Computed values

Calculations on Ga4AsSe3 (I4/mmm) with r²SCAN+rVV10 yield a conventional cell volume of 314.7 Å³ and a number of atoms in the cell of 16.

Calculations on SrZrN₂ (R3̄m, #166) with r²SCAN yield a conventional cell volume (hexagonal axes) of 174.8 Å³, a number of formula units Z of 3 and a volume per atom of 14.57 Å³.

Calculations on NbVF₆ (I4/mmm, #139) with HSE yield a conventional cell volume of 264.5 Å³, a number of formula units Z of 2 and a volume per atom of 16.53 Å³.

With r²SCAN, we obtain for Zr₂NbCN₂ (P3m1, #156) a conventional cell volume of 71.17 Å³, a number of formula units Z of 1 and a volume per atom of 11.86 Å³.